Calculated properties

Ru2TiTa (space group P4/mmm, no. 123) was studied in MACE-MPA-0 (machine-learned potential), where its cell volume (4 atoms) equals 60.55 Å³ and its volume per atom equals 15.14 Å³.

GaTi4N2 (space group Cmcm, no. 63) was studied in r2SCAN meta-GGA, where its volume of the conventional unit cell (28 atoms) equals 345.8 Å³.

Sr3PbSe4 (space group P4/mmm) was studied in SevenNet-0 (machine-learned potential), where its cell volume V equals 248.3 Å³ and its number of formula units Z equals 1.

ReVSe3Te (space group Pm, no. 6) was studied in r2SCAN+D3(BJ), where its unit cell volume (6 atoms) equals 128.4 Å³ and its volume per atom equals 21.40 Å³.

GaAuSe2 (space group P3m1, no. 156) was studied in PET-OMat-S (machine-learned potential), where its unit cell volume equals 105.7 Å³ and its number of formula units Z equals 1.

SrK2H2Br2 (space group P4/mmm, no. 123) was studied in PBE+D3(BJ), where its volume of the conventional unit cell (Z = 1) equals 219.7 Å³ and its volume per atom equals 31.39 Å³.

Within r2SCAN meta-GGA, Pb2PtYb (space group P4/mmm, no. 123) is found to have a unit cell volume of 92.90 Å³ and a number of formula units Z of 1.

Mg5Ni3Sb (space group C2) was studied in r2SCAN meta-GGA, where its unit cell volume equals 607.7 Å³ and its number of formula units Z equals 4.